DFT results

Task: estimate the HSE06 hybrid DFT result for trigonal SnGe2STe2 (P-3m1, trigonal) (at a pressure of 1 GPa).
Answer: calculated band gap 0.00 eV

Task: estimate the r2SCAN+rVV10 result for PdCoO2 (01-12) (R-3m)/GaN (0001)A (P6_3mc) (remark: this method failed a lab check: work of separation).
Answer: work per unit area to separate the interface into two free surfaces 1.99 J m⁻²

Q: What does r2SCAN+rVV10 give for a-La-Sr-Zr-O (cation ratio La:Sr:Zr = 40:36:24) (remark: a learned potential made the glass)?
A: The high-frequency dielectric constant ε∞ is 3.94 and the total static dielectric constant is 22.1.

Q: What does GGA-PBEsol give for orthorhombic TaPt (Pmma, orthorhombic)?
A: The compression modulus is 270 GPa.

Task: estimate the r2SCAN meta-GGA result for palmierite-type Ba3Nb2O8 (R-3m, rhombohedral).
Answer: mean Bader charge on barium atoms 1.63 e, mean Bader charge on niobium atoms 2.63 e and mean Bader charge on oxygen atoms -1.27 e

Task: estimate the HSE06 hybrid DFT result for FrTlS (Pnma).
Answer: calculated direct band gap 2.35 eV, calculated electronic band gap Eg with SOC included 2.18 eV and calculated smallest same-k valence-to-conduction gap with SOC 2.30 eV

Task: estimate the r2SCAN shifted to the HSE06 gap+SOC result for monoclinic PbAlBrCl4 (C2/m, monoclinic).
Answer: energy at which direct absorption first reaches 1 per micrometre 4.16 eV, calculated onset energy in excess of the band gap Eg 0.09 eV, energy at which direct absorption first reaches 10 per micrometre 4.32 eV, direct contribution to the absorption coefficient at 589 nm 0.00 per μm and theoretical maximum power conversion efficiency of a 0.5 μm thick solar cell from direct absorption 0.0 %

Task: estimate the r2SCAN+SOC result for triclinic C14H11Cl3N4O2 (P-1, triclinic).
Answer: Eg (r2SCAN+SOC) 3.47 eV

Task: estimate the DD-RSH-CAM result for a Be interstitial in tetragonal Be5Te3Se2 (I-4m2, tetragonal) (remark: further charges may be stable).
Answer: (2+/+) defect level above the top of the valence band 1.53 eV, (2+/+) defect level below the bottom of the conduction band 1.42 eV, (+/0) defect level above the top of the valence band 2.23 eV and (+/0) defect level below the bottom of the conduction band 0.72 eV

Task: estimate the r2SCAN meta-GGA result for tetragonal Sc2ZrRu3 (P4/mmm, tetragonal).
Answer: mean Bader charge on scandium atoms 1.50 e, mean Bader charge on zirconium atoms 1.51 e and mean Bader charge on ruthenium atoms -1.50 e

Q: What does Boltzmann equation in r2SCAN+rVV10 give for rhombohedral CdBrCl (R3m, rhombohedral) (temperature: 300)?
A: The BTE-calculated mean phonon thermal conductivity κph at room temperature using the r²SCAN functional is 2.08 W m-1 K-1, the lattice thermal conductivity along the least conductive direction at room temperature (dispersion-corrected r2SCAN) is 0.81 W m-1 K-1, the ratio of largest to smallest principal lattice thermal conductivity at room temperature from the phonon Boltzmann equation at the r²SCAN level is 3.35, the mean phonon Γ/ω (r2SCAN+vdW, 300 K) is 5.0 % and the coherence fraction κC/(κP + κC) at room temperature from r2SCAN BTE calculations is 3.94 %.

Q: What does r2SCAN meta-GGA give for triclinic KZnB3O6 (P-1, triclinic)?
A: The ∂Eg/∂p is 120 meV/GPa, the calculated V(dE_g/dV) is -3.89 eV, the calculated derivative of the smallest direct gap with respect to ln V is -3.94 eV and the B is 32.4 GPa.

Task: estimate the r2SCAN meta-GGA result for PtCd (P4/mmm).
Answer: compression modulus 159 GPa

Q: What does r2SCAN+rVV10 give for tetragonal Sr2SeS (P4/mmm, tetragonal)?
A: The Pugh's ratio B/G is 1.51, the longitudinal sound velocity vL is 4.79 km/s, the speed of sound (transverse waves) is 2.84 km/s, the average speed of sound is 3.15 km/s, the TD is 306 K and the minimum lattice thermal conductivity is 0.62 W m-1 K-1.

Q: What does r2SCAN meta-GGA give for rhombohedral Mg4PdAg2In (R-3m, rhombohedral)?
A: The volume-normalised absorption cross-section of a small spherical particle in water over 400–700 nm is 12 μm²/μm³ and the volume-normalised absorption cross-section of a small spherical particle in water over 700–1350 nm is 3.6 μm²/μm³.

Q: What does r2SCAN meta-GGA give for orthorhombic ZnSbF7 (Imma, orthorhombic)?
A: The E above hull is 3 meV/atom, the cohesive energy Ec is 3.64 eV/atom, the crystallographic density Dx is 3.74 g/cm³ and the spin-orbit-corrected formation energy per atom is -2.504 eV/atom.

Task: estimate the HSE06 hybrid DFT result for MgBeGe2As4 (I-4) (remark: doubtful: it includes the strain energy of another functional's geometry).
Answer: formation energy -0.26 eV/atom

Task: estimate the r2SCAN meta-GGA result for tetragonal Cr3Cu2 (I4/mmm, tetragonal) (at a pressure of 4 GPa) (remark: doubtful).
Answer: cell length a 2.977 Å, cell parameter along the c axis 13.99 Å, crystallographic density Dx 7.581 g/cm³, ⟨dNN⟩ 2.507 Å and average distance from the Cr site to the atoms in its nearest-neighbour shell 2.678 Å

Q: What does r2SCAN+U give for monoclinic Na2Ni3(PO4)2(OH)2 (C2/m, monoclinic)?
A: The volume per atom is 10.2 Å³ per atom.

Task: estimate the DSH result for Sc at the vanadium position in orthorhombic CaV2O5 (Pmmn, orthorhombic) (sublattice concentration 1/8) (remark: doubtful: the result may owe much to the strain of another method's geometry).
Answer: calculated largest Eg near the Fermi energy 2.703 eV and calculated energy of the lowest unoccupied state relative to the highest occupied state 2.703 eV

Task: estimate the r2SCAN meta-GGA result for tetragonal HfRh3Al2 (P4/mmm, tetragonal).
Answer: compression modulus 206 GPa

Q: What does r2SCAN meta-GGA give for cubic Li2PdSb (F-43m, cubic)?
A: The imaginary dielectric function ε2 (interband only) at 0.5 eV is 28, the imaginary dielectric function ε2 (interband only) at 0.75 eV is 5.2, the imaginary dielectric function ε2 (interband only) at 1 eV is 2.0, the imaginary dielectric function ε2 (interband only) at 1.25 eV is 1.2, the imaginary dielectric function ε2 (interband only) at 1.5 eV is 0.94 and the imaginary dielectric function ε2 (interband only) at 2 eV is 0.57.

Task: estimate the r2SCAN meta-GGA result for tetragonal La2MgZr (P4/mmm, tetragonal).
Answer: intraband plasma frequency 4.05 eV, Fermi-surface rms average of vF 4.17 ×10⁵ m/s, figure of merit ρ0λ 13.3 ×10⁻¹⁶ Ω m², minimum unscreened plasma frequency 3.39 eV, largest principal plasma frequency 4.34 eV and ρ × λ (best axis) 11.6 ×10⁻¹⁶ Ω m²

Task: estimate the r2SCAN+U+rVV10 result for Na2MnI2Br2 (Cmmm).
Answer: effective mass of electrons 1.60 m₀